DFT results

Within PBE, titanium orthosilicate (TiSiO₄) (#5) is found to have a unit-cell volume (Z = 4) of 458.4 Å³ and a volume per atom of 19.10 Å³. Ca2Cu2Cr2TeS5 (Pm) was studied in PET-OMat-S (machine-learned potential), where its unit cell volume equals 233.4 Å³ and its number of atoms in the cell equals 12.